Simulation summary

DFT-r2SCAN run on fcc Co finished: unit-cell volume (4 atoms) = 43.29 Å³
PET-OMat-S (machine-learned potential) run on Sn3Ge3C4 (R3m) finished: unit-cell volume (hexagonal axes) = 530.8 Å³, number of atoms in the cell = 30